First-principles data

DFT-PBE run on Tl2CO in P3m1 finished: cell volume = 76.87 Å³, number of formula units Z = 1
PBEsol+U run on BaLaHf2O5 in P4/mmm finished: cell volume = 131.9 Å³, number of formula units Z = 1
DFT-PBEsol run on Zr4TiS5 in C2/m finished: cell volume = 369.9 Å³, number of formula units Z = 2
DFT-PBE run on Na2S in P63/mmc finished: cell volume = 125.1 Å³, number of atoms in the cell = 6
DFT (r2SCAN) run on Au2Ag2Al in I4/mmm finished: cell volume (Z = 2) = 168.2 Å³
r2SCAN+U run on Li2AcPuO6 in R-3 finished: cell volume (hexagonal axes) = 418.5 Å³, number of atoms in the cell = 30
r2SCAN+rVV10 run on TaFeGe in Pnma finished: cell volume (12 atoms) = 172.7 Å³
DFT-PBE run on argyrodite-type Ag8SiS6 in Pna21 (remark: it relaxed far from the starting structure) finished: cell volume = 1233 Å³, number of atoms in the cell = 60
hybrid DFT (HSE06) run on CaMgS2 in Cmcm finished: cell volume = 356.7 Å³, number of formula units Z = 4, volume per atom = 22.29 Å³
DFT (r2SCAN) run on Li2Si2O5 in P2/c finished: cell volume (Z = 2) = 209.0 Å³
DFT-PBE run on CoSi2 in P6/mmm finished: cell volume = 37.52 Å³, number of atoms in the cell = 3
DFT (r2SCAN) run on Sr3V2O8 in R-3m finished: cell volume (hexagonal axes) = 551.2 Å³, number of atoms in the cell = 39, volume per atom = 14.13 Å³
DFT-PBE run on BaSr2TiMoO8 in R3m finished: cell volume (hexagonal axes, Z = 3) = 641.4 Å³
DFT-PBEsol run on Hf4AuCuC2 in P-6m2 finished: cell volume (8 atoms) = 123.6 Å³
MACE-MPA-0+D3(BJ) (machine-learned potential) run on KLiTaNbO6 in R3 finished: cell volume (hexagonal axes, 30 atoms) = 374.4 Å³, volume per atom = 12.48 Å³
GFN1-xTB (tight binding) run on Pb3CdTe4 in I4/mmm finished: cell volume = 955.8 Å³, number of atoms in the cell = 32
r2SCAN+rVV10 run on TiCrC2 in P4/mmm (remark: doubtful) finished: cell volume = 36.68 Å³, number of formula units Z = 1
DFT (LDA) run on HgSO4 in F-43m finished: cell volume = 584.7 Å³, number of atoms in the cell = 24
DFT-PBE run on Ir3Sn7 in Im-3m finished: cell volume = 860.8 Å³, number of atoms in the cell = 40
DFT (r2SCAN) run on Sb2O2BrCl in P-1 finished: cell volume = 290.9 Å³, number of formula units Z = 2
hybrid DFT (HSE06) run on K2SO3 in P-3m1 finished: cell volume = 218.0 Å³, number of atoms in the cell = 12, volume per atom = 18.17 Å³
r2SCAN+rVV10 run on cubic SrZrO3 finished: cell volume (5 atoms) = 70.80 Å³
CHGNet 0.3.0 (machine-learned potential) run on Cs2NaMoF6 in Fm-3m finished: cell volume (Z = 4) = 742.3 Å³
DFT-PBEsol run on Mn2ZnC in P63/mmc finished: cell volume (Z = 2) = 85.28 Å³, volume per atom = 10.66 Å³
DFT-PBE run on CdBrCl in R3m finished: cell volume (hexagonal axes) = 288.7 Å³, number of formula units Z = 3, volume per atom = 32.08 Å³
DFT-PBEsol run on RbCaCl3 in P4/mbm finished: cell volume (10 atoms) = 292.3 Å³, volume per atom = 29.23 Å³
hybrid DFT (HSE06) run on Ca4Sb6O13 in Amm2 finished: cell volume = 731.4 Å³, number of formula units Z = 2, volume per atom = 15.90 Å³
PET-OMat-S (machine-learned potential) run on TiNiZnIn in F-43m finished: cell volume = 246.1 Å³, number of atoms in the cell = 16
MACE-MPA-0 (machine-learned potential) run on Ni2PtAuBi6 in Pm finished: cell volume = 248.1 Å³, number of atoms in the cell = 10
DFT-PBEsol run on AgAl4 in I4/mmm finished: cell volume = 162.0 Å³, number of atoms in the cell = 10
HSE06+D3(BJ) run on Hf3TaS6Se2 in C2/m finished: cell volume = 500.3 Å³, number of formula units Z = 2
DFT-PBEsol run on Mg6TeSe5 in P31m finished: cell volume = 326.7 Å³, number of formula units Z = 1